DFT results

| Compound | Space group | Method | Result |
|---|---|---|---|
| Sn2NaAs2 | R-3m | DFT (PBEsol) | cell volume V (hexagonal axes, 15 atoms) 381.9 Å³ |
| CoFeVGe | P4mm | TM | volume of the conventional unit cell (Z = 1) 46.95 Å³ |
| ScCd2CuTe4 | I-42m | PET-MAD-S 1.6 (machine-learned potential) | unit cell volume 521.4 Å³; number of formula units Z 2; volume per atom 32.59 Å³ |
| alpha-W2C | P-3m1 | r2SCAN+SOC | unit cell volume (3 atoms) 37.41 Å³ |
| HfLi2As2 | P-3m1 | HSEsol | volume of the conventional unit cell 89.45 Å³; number of formula units Z 1; volume per atom 17.89 Å³ |
| Al2Y2GeSi | Amm2 | DFT (PBEsol) | conventional cell volume 234.0 Å³; number of formula units Z 2 |
| GaNi2Si3 | R3m | r2SCAN meta-GGA | volume of the unit cell (hexagonal axes) 239.4 Å³; number of atoms in the cell 18; volume per atom 13.30 Å³ |
| FeCoBi2O6 | P4mm | r2SCANh | unit-cell volume 130.7 Å³; number of atoms in the cell 10 |
| Sn2Ta2O7 | Fd-3m | rev-vdW-DF2 | volume of the unit cell 1214 Å³; number of formula units Z 8; volume per atom 13.80 Å³ |
| Sn3Se2S4 | P-3m1 | r2SCAN meta-GGA | unit-cell volume (Z = 1) 232.7 Å³ |
| PtW | Pmma | r2SCAN meta-GGA | volume of the conventional unit cell 61.24 Å³; number of atoms in the cell 4 |
| SnCo3B | Pm-3m | r2SCAN meta-GGA | unit-cell volume (5 atoms) 57.35 Å³; volume per atom 11.47 Å³ |